Computed values

formula & symmetry & method & result \\
\hline
MoSb2O6 & P-1 & r2SCAN & electron density of states mass 2.7 m_e; effective density of conduction states at 300 K 1.1e+20 per cm³; distance to the next conduction band 0.36 eV; hole mass 1.7 m_e; hole density of states mass 3.7 m_e; effective density of valence states at 300 K 1.8e+20 per cm³ \\
MgCoNi2N & P4/mmm & PBEsol+DMFT & largest lasting moment of a d shell in the paramagnet 0.841 μB; largest instantaneous moment of a d shell 1.528 μB \\